First-principles data

DFT-r2SCAN run on tetragonal AuUAs2 in P4/nmm finished: volume of the conventional unit cell = 163.8 Å³, number of formula units Z = 2, volume per atom = 20.47 Å³
mBEEF run on BaSnN2 in I-42d finished: volume of the conventional unit cell = 300.5 Å³, number of formula units Z = 4
DFT-r2SCAN run on trigonal NbZr5N6 in P-3m1 finished: volume of the conventional unit cell = 142.0 Å³, number of atoms in the cell = 12
DFT-r2SCAN run on monoclinic In2GeSiO7 in Cm finished: volume of the conventional unit cell (Z = 2) = 275.1 Å³, volume per atom = 12.50 Å³
DFT-PBEsol run on W2NiB2 in Immm finished: volume of the conventional unit cell = 101.6 Å³, number of formula units Z = 2
r2SCAN+rVV10 run on RbBa2LaTe4 in P21/m finished: volume of the conventional unit cell = 669.8 Å³, number of atoms in the cell = 16, volume per atom = 41.86 Å³
DFT-PBE run on tetragonal Hf2GeSiO8 in I-4 finished: volume of the conventional unit cell = 245.2 Å³, number of formula units Z = 2
SevenNet-0 (machine-learned potential) run on cubic TiSi3Ge4 in P-43m finished: volume of the conventional unit cell = 183.1 Å³, number of formula units Z = 1
DFT-PBEsol run on rhombohedral NiYGe2 in R-3m finished: volume of the conventional unit cell (hexagonal axes, 12 atoms) = 206.9 Å³, volume per atom = 17.24 Å³
SCAN+rVV10 run on CaAl2Ge2O8 in P-3 finished: volume of the conventional unit cell (Z = 1) = 176.4 Å³
DFT-HSE06 run on cubic Co2KF6 in F-43m finished: volume of the conventional unit cell (36 atoms) = 499.3 Å³
HISS run on Co2NiIrAl4 in Pmm2 (remark: doubtful) finished: volume of the conventional unit cell = 97.94 Å³, number of formula units Z = 1